## NaSmSe2 [R-3m, #166], Zr_Sm center
r2SCAN+rVV10 with HSE06 band edges results
remark: further charges may be stable
number of unpaired non-4f electrons (q = +1): 0.00
number of unpaired non-4f electrons (q = 0): 1

## Cs2Ni3S4 [P63/mmc], Pm on Ni's site
r2SCAN+rVV10 with HSE06 band edges results
number of unpaired non-4f electrons (q = +1): 0.00
number of unpaired non-4f electrons (q = 0): 1

## SnS2 [R-3m], Sm on Sn's site, site 6c at 0 0 0.44
r2SCAN+rVV10 with HSE06 band edges results
remark: further charges may be stable
number of unpaired non-4f electrons (q = 0): 1
number of unpaired non-4f electrons (q = -1): 0.00